{"compound": "tetragonal Cu2GaTe4Tl", "space_group": "I-4", "method": "r²SCAN", "volume of the unit cell [Å³]": 469.6, "number of atoms in the cell": 16}
{"compound": "rhombohedral O6TiY3", "space_group": "R3", "method": "HSE", "unit-cell volume (hexagonal axes, 30 atoms) [Å³]": 400.4}